DFT results

At the PET-OMAD-S (machine-learned potential) level, tetragonal ZrS2 (P42/nmc) shows a cell volume V of 120.3 Å³, a number of atoms in the cell of 6 and a volume per atom of 20.05 Å³.
At the r2SCAN level, AgBiF4 (I41/amd) shows a cell volume V of 363.6 Å³, a number of atoms in the cell of 24 and a volume per atom of 15.15 Å³.